DFT results

At the BSE on r2SCAN level, yttrium calcium oxoborate [Cm] shows a linear dichroism at the O 1s absorption edge of 2.40 Mb and a redshift of the first oxygen K-edge peak from the conduction band onset by the Bethe-Salpeter equation of 0.7 eV.